Calculated properties

Crystal; Space group; Method; Remark; Result
magnesium metasilicate ilmenite; -; DFT-PBEsol; -; unit cell volume (hexagonal axes, 30 atoms) 265.1 Å³
Co9Cu5; P3m1; DFT-PBEsol; -; unit cell volume (Z = 1) 149.8 Å³
cubic zirconium dioxide; -; hybrid DFT (HSE06); -; "unit cell volume 130.3 Å³; number of formula units Z 4; volume per atom 10.86 Å³"
Y3CuO6; P2/m; AM05; -; unit cell volume (Z = 1) 125.5 Å³
In2NSb; Pmn21; DFT-PBE; -; unit cell volume (8 atoms) 193.0 Å³
Sc4PSe3; I4/mmm; AM05; -; "unit cell volume (16 atoms) 309.9 Å³; volume per atom 19.37 Å³"
HfNb3C4; Cmmm; hybrid DFT (HSE06); -; "unit cell volume 181.6 Å³; number of formula units Z 2"
SnSSe; P2; rev-vdW-DF2; doubtful: it relaxed to a cell whose proportions differ from the given one's by over 8%; unit cell volume (Z = 1) 84.94 Å³
ordered K0.8Li0.2F; R-3m; WC; -; "unit cell volume (hexagonal axes) 498.7 Å³; number of atoms in the cell 30; volume per atom 16.62 Å³"
YPtSn; Pnma; DFT (r2SCAN); -; "unit cell volume 262.1 Å³; number of formula units Z 4"
TaV; Cmmm; vdW-DF-cx; -; "unit cell volume 62.51 Å³; number of formula units Z 2"
Sr2InSi; C2; hybrid DFT (HSE06); -; unit cell volume (Z = 2) 257.1 Å³
CoMgIn3; Pm-3m; rVV10; -; "unit cell volume 126.6 Å³; number of atoms in the cell 5; volume per atom 25.32 Å³"
Rb2CaBr4; C2/m; DFT (LDA); -; "unit cell volume 451.4 Å³; number of atoms in the cell 14; volume per atom 32.24 Å³"
Sb2Ga2O4SeS; I4mm; MACE-MPA-0 (machine-learned potential); -; unit cell volume (Z = 2) 329.5 Å³
In3Ag5; Pm; DFT-PBE; -; "unit cell volume (Z = 1) 163.1 Å³; volume per atom 20.39 Å³"
Ra2LaReO6; Fm-3m; PBE0; -; "unit cell volume 651.2 Å³; number of formula units Z 4"
silicon dichloride; Pnma; DFT (LDA); -; "unit cell volume (Z = 4) 299.0 Å³; volume per atom 24.91 Å³"
RbNiZn4Sb2; P4/mmm; r²SCAN+rVV10; -; unit cell volume (8 atoms) 182.3 Å³
CoAg6Al2; I4/mmm; DFT (r2SCAN); -; "unit cell volume 282.1 Å³; number of formula units Z 2"
PtPdSi; P4/nmm; PET-OMat-S (machine-learned potential); -; unit cell volume (Z = 2) 94.38 Å³
Na3LiGa4Se6; C2/m; r²SCAN+rVV10; -; "unit cell volume 648.8 Å³; number of formula units Z 2"
Ru2Rh; R32; rMS-RPBEl; -; "unit cell volume (hexagonal axes) 243.4 Å³; number of formula units Z 6; volume per atom 13.52 Å³"
ordered HgS0.5Se0.5; P3m1; SevenNet-0 (machine-learned potential); -; "unit cell volume 115.8 Å³; number of atoms in the cell 4"